DFT results

monoclinic N6 Ti1 Zr5 (C2/m); r2SCAN; calculated density: 6.97 g/cm3; energy relative to the most stable decomposition products: 44 meV per atom; cohesion energy: 7.06 eV/atom; DOS(E$_{F}$): 0.36 per eV per atom
tetragonal Ba1 Ga1 Mg2 Pt1 (P4/mmm); r2SCAN; σ$_{abs}$/V for a small spherical nanoparticle in water at λ = 400–700 nm: 14 μm²/μm³; σ$_{abs}$/V for a small spherical nanoparticle in water at λ = 700–1350 nm: 5.2 μm²/μm³
orthorhombic Ga2 La1 Zn4 (Cmmm); HSE06; Debye temperature from elastic wave velocities: 307.9 K
CsSnSe3 (P-1), Br on Se's site, site 2i at 0.34 0.21 0.95; DD-RSH-CAM (remark: further charges may be stable); E(1−/1+) - E$_{VBM}$: 1.91 eV; E$_{CBM}$ - E(1−/1+): 0.53 eV
VCoNi (Cmcm); r2SCAN; ⟨q$_{Bader}$⟩(V): 1.05 e; ⟨q$_{Bader}$⟩(Co): -0.59 e; ⟨q$_{Bader}$⟩(Ni): -0.46 e
orthorhombic C1 Se2 (Pbcn), P = 2 GPa; SOGGA11-X (remark: doubtful: it includes the strain energy of another functional's geometry); ΔH relative to P42/mnm: -13.52 meV per atom
tetragonal In2 N1 Ti6(101) surface (P4/mmm), a half-occupied layer of Ti termination above TiIn; r2SCAN; change in distance of the outermost Ti atoms from the slab midplane on relaxation: -0.19 Å
Pt2Mo-type MoNi2 (Immm); r2SCAN; closest Mo–Ni contact distance: 2.53 Å